First-principles data

| compound | symmetry | method | remark | magnetic moment per formula unit [μB] |
|---|---|---|---|---|
| gadolinium nickel oxide (Gd2Ni2O5) | No. 15 | r²SCAN | - | 0.00 |
| silver aluminium sulfide (AgAlS2) | No. 156 | r²SCAN | - | 0.00 |
| barium palladium selenide (Ba4PdSe3) | No. 221 | r2SCAN+rVV10 | - | 0.00 |
| yttrium copper antimonide (Y2CuSb4) | No. 115 | r²SCAN | - | 0.00 |
| intermetallic LaCu2Al10 | No. 69 | r²SCAN | - | 0.00 |
| strontium vanadium fluoride (SrVF5) | No. 14 | r2SCAN+U | - | 0.00 |
| intermetallic Na3Mg2CdBi3 | No. 9 | r2SCAN+rVV10 | - | 0.00 |
| Al2 Se1 Si1 | No. 122 | r²SCAN | - | 0.00 |
| LiVO2 | P4/mmm | LAK | not the ground state | 2.0 |
| nickel arsenide (Ni3As) | No. 139 | GGA-PBEsol | - | 0.00 |
| FrAm2F8 | C2/m | r²SCAN | - | 11.0 |
| lanthanum cobalt silicide (La3Co4Si4) | No. 71 | r²SCAN | - | 0.00 |